Within r2SCAN, harmonic, at constant volume, lead phosphate (Pb3(PO4)2) (C2/c) is found to have a harmonic heat capacity at 298 K by r2SCAN of 234 J/(mol K). In the lab, Pb3(PO4)2 (C2/c) shows a heat capacity of 256 J/(mol K) (298.15 K).

Sr3CuFe2O9 (P-3m1) was studied in r2SCAN+U, where its energy above hull equals 57 meV/atom, its states at Fermi level equals 0.34 per eV per atom, its unenhanced Sommerfeld coefficient equals 12.2 mJ/(mol K²) and its density equals 5.64 g/cm³.

VGaO2 (R-3m) was studied in PBEsol+DMFT, where its electronic heat capacity coefficient γ equals 12.528 mJ/(mol K²).

Within PET-MAD, harmonic, on a structure that the potential relaxed and DFT didn't, Ta7Si (C2/m) is found to have a ratio of the lowest phonon gap's upper edge to its lower (1 if there is no gap) by a learned potential of 1.87, a zero-point energy by a learned potential of 27.5 meV per atom and a vibrational entropy at 298 K by a learned potential of 297.6 J/(mol K).